Computed values

PBEsol run on hafnium zinc indium carbide Hf4ZnInC2 (space group P-6m2) finished: conventional cell volume = 132.8 Å³, number of atoms in the cell = 8, volume per atom = 16.60 Å³
PBE run on rocksalt hafnium nitride finished: unit-cell volume = 93.71 Å³, number of atoms in the cell = 8, volume per atom = 11.71 Å³
r2SCAN run on UPt6Sn (space group P4/mmm) finished: volume of the unit cell (8 atoms) = 137.0 Å³, volume per atom = 17.13 Å³
r2SCAN run on Zn6TeS4Se (space group Cm) finished: volume of the conventional unit cell (24 atoms) = 514.1 Å³
r2SCAN run on Heusler InCu2Sc finished: volume of the conventional unit cell (Z = 4) = 257.4 Å³
PBE run on potassium strontium phosphide K5Sr2P3 (space group I4/mmm) finished: unit cell volume (Z = 2) = 687.8 Å³
PET-OMat (a learned potential that was trained on PBE), at its own relaxed structure and not DFT's run on B2 ScRu (space group Pm-3m) finished: conventional cell volume = 33.12 Å³, number of formula units Z = 1, volume per atom = 16.56 Å³
PBEsol run on GaAsO4 (space group P21/c) finished: unit-cell volume = 115.8 Å³, number of formula units Z = 2
PBE run on NaVS2 (space group P-3m1) finished: cell volume V = 73.38 Å³, number of formula units Z = 1
r2SCAN run on BaNd2MnSeS4 (space group C2/m) finished: cell volume V = 884.5 Å³, number of atoms in the cell = 36
SevenNet-0 (machine-learned potential) run on hafnium titanium bismuth antimonide Hf2Ti2BiSb (space group I4mm) finished: conventional cell volume = 253.0 Å³, number of atoms in the cell = 12, volume per atom = 21.09 Å³
PBE+rVV10L run on alpha-gallium finished: unit cell volume (8 atoms) = 158.8 Å³
r2SCAN run on hafnium iron germanide Hf2FeGe (space group P2_1/m) finished: unit cell volume (8 atoms) = 140.0 Å³
r2SCAN run on magnesium rhodium arsenide MgRh2As (space group P4/mmm) finished: cell volume V = 57.04 Å³, number of atoms in the cell = 4
r2SCAN run on Ti2Si2TeSe (space group P4mm) (remark: doubtful: it relaxed to a cell whose proportions differ from the given one's by over 8%) finished: cell volume (6 atoms) = 114.1 Å³
MACE-MPA-0 (machine-learned potential) run on tetragonal magnesium fluoride finished: cell volume V (6 atoms) = 68.53 Å³, volume per atom = 11.42 Å³
r2SCAN run on Ba-Pt-Mn-Ga compound BaPtMnGa (space group Cm) finished: unit cell volume = 199.3 Å³, number of atoms in the cell = 8, volume per atom = 24.91 Å³
HSE06 run on Ti2SeS (space group Imma) (remark: doubtful: it relaxed to a cell whose proportions differ from the given one's by over 8%) finished: cell volume V = 304.3 Å³, number of formula units Z = 4
PET-OMat-S (machine-learned potential) run on Fe-Pb compound Fe2Pb (space group P6_3/mmc) finished: unit cell volume (Z = 2) = 97.87 Å³
WC run on Cs3H2F (space group Fmmm) finished: cell volume V (Z = 4) = 685.7 Å³
r2SCAN run on europium germanide EuGe (space group Cmcm) finished: volume of the unit cell = 209.2 Å³, number of formula units Z = 4
LC-ωPBE run on In2AlAsSb2 (space group P3m1) finished: cell volume V = 349.8 Å³, number of atoms in the cell = 12, volume per atom = 29.15 Å³
PET-MAD-S 1.6 (machine-learned potential) run on Sc5CuSe5S3 (space group Cm) finished: unit cell volume (Z = 2) = 644.9 Å³
HSE06 run on Sc5SeTe4 (space group R-3m) finished: cell volume (hexagonal axes) = 722.6 Å³, number of formula units Z = 3
PBEsol run on Ca-In-Al compound Ca3In2Al (space group Cmmm) finished: volume of the unit cell = 317.6 Å³, number of formula units Z = 2
PBEsol run on MgHg5Se4Te2 (space group P3m1) finished: cell volume = 363.9 Å³, number of atoms in the cell = 12
r2SCAN+rVV10 run on potassium copper titanium oxide K2CuTiO4 (space group P-4n2) finished: volume of the conventional unit cell (16 atoms) = 258.6 Å³
PET-OMAD-S (machine-learned potential) run on WSi5C6 (space group P3m1) finished: unit cell volume = 128.8 Å³, number of atoms in the cell = 12, volume per atom = 10.73 Å³
r2SCAN run on Co3Ti3B2P (space group P-62m) finished: volume of the unit cell = 97.11 Å³, number of formula units Z = 1
r2SCAN+U run on nickel palladium oxide NiPd2O3 (space group Pmna) finished: unit cell volume = 288.5 Å³, number of atoms in the cell = 24, volume per atom = 12.02 Å³
r2SCAN+U run on calcium copper nickel oxide Ca7Cu8NiO16 (space group Amm2) finished: cell volume V = 747.5 Å³, number of atoms in the cell = 64
PBEsol run on Ti2NbCo8Al (space group Fmmm) finished: unit cell volume = 1107 Å³, number of formula units Z = 8, volume per atom = 11.54 Å³